Computed values

crystal; space group; method; remark; result
Er2Be2GeO7; P-42_1m; r2SCAN; -; "linear strain along a (%) per 1% increase in volume 0.32; % change in c per 1% change in cell volume 0.36"
CaPtIn2; Cmcm; r2SCAN; -; "linear strain along a (%) per 1% increase in volume 0.23; per cent change in b-axis length for a unit-cell volume change of 1 per cent 0.42; % change in c per 1% change in cell volume 0.35"
GaAlBi2; R3m; r2SCAN+rVV10; -; "linear strain along a (%) per 1% increase in volume 0.33; % change in c per 1% change in cell volume 0.33"
Cu2CdSnSe3S; Cm; r2SCAN; -; "linear strain along a (%) per 1% increase in volume 0.33; per cent change in b-axis length for a unit-cell volume change of 1 per cent 0.32; % change in c per 1% change in cell volume 0.35"
MgZrN2; I4_1/amd; r2SCAN; -; "linear strain along a (%) per 1% increase in volume 0.24; % change in c per 1% change in cell volume 0.52"
Zn4TeSe3; R3m; r2SCAN+rVV10; -; "linear strain along a (%) per 1% increase in volume 0.34; % change in c per 1% change in cell volume 0.32"
Ca3V2O8; C2/m; r2SCAN; -; "linear strain along a (%) per 1% increase in volume 0.80; per cent change in b-axis length for a unit-cell volume change of 1 per cent 0.26; % change in c per 1% change in cell volume -0.22"
Cu2ScO4; I4_1/a; r2SCAN; In frozen waves, with the same functional and other k-points, the mode nearest to the one at 284 cm⁻¹ lies at 296, so that frequency is doubtful; "linear strain along a (%) per 1% increase in volume 0.37; % change in c per 1% change in cell volume 0.27"
BPS4; I222; r2SCAN+rVV10; -; "linear strain along a (%) per 1% increase in volume 0.06; per cent change in b-axis length for a unit-cell volume change of 1 per cent 0.52; % change in c per 1% change in cell volume 0.42"
HfNi4P2; P4_2/mnm; r2SCAN; -; "linear strain along a (%) per 1% increase in volume 0.38; % change in c per 1% change in cell volume 0.25"